Computed values

We ran PET-OMAD-S+D3(BJ) (machine-learned potential) on Li₂TiI₆ [R-3, #148] and found that its conventional cell volume (hexagonal axes) is 762.3 Å³ and its number of atoms in the cell is 27.
We ran PBEsol on Zr₃GeO₈ [I-42m, #121] and found that its conventional cell volume is 260.6 Å³, its number of atoms in the cell is 24 and its volume per atom is 10.86 Å³.
When CuAu-I-type platinum manganese is calculated with MS2, the conventional cell volume (Z = 1) is 28.54 Å³.
We ran PBEsol+D3 on Li5AgSe4 [C2/m] and found that its conventional cell volume is 426.1 Å³ and its number of formula units Z is 2.